DFT-HSE06 gives Si substituting for Ga at the Al(001)/GaAs(001) interface, As-terminated (impurity sheet density 1.56×10¹⁴ cm⁻²) (remark: an idealized interface; the same calculation in r2SCAN failed its lab check on Si and Ge) an energy relative to the main interface site (in place of Ga, in the interior of GaAs) of 0.81 eV, an energy relative to the main interface site (in place of Ga, in the fourth atomic layer of GaAs) of 0.29 eV and an energy relative to the main interface site (in place of Ga, in the second atomic layer of GaAs) of 0.00 eV.